YScInN3 [No. 44] / SevenNet-0 (machine-learned potential) / unit cell volume: 158.0 Å³ / number of formula units Z: 2